First-principles data

Crystal & Symmetry & Theory & Lowest zone-center optical phonon frequency from r2SCAN (imaginary modes shown as negative) [1/cm] & Highest Γ-point phonon frequency without LO-TO splitting (r2SCAN) [1/cm] & Zero-point energy (ZPE) calculated with r2SCAN [meV atom⁻¹] & Phonon entropy at 298 K calculated with r2SCAN [J/(mol K)] \\
\hline
TbRhSn & P-62m & r²SCAN, harmonic & 82 & 185 & 21.3 & 125.4 \\